Compound; Space group; Method; Result
Nb2Rh2GaBi; I-42d; r2SCAN; "hole eff. mass (ab plane) 0.52 m_e; hole effective mass along c 1.9 m_e"
RuAl(110) on VC(110) (rock salt structure); -; r2SCAN+rVV10; vertical distance across the interface 1.61 Å
C24H16Cd2N18; P-1; r2SCAN+rVV10; "effective mass mn* for electrons 9° away from the a axis 2.2 m_e; effective mass of electrons at an angle of 17° to [01−1] 6.3 m_e"
CdIn2SnN4; Pmn21; HSE06; computed E_gap 0.78 eV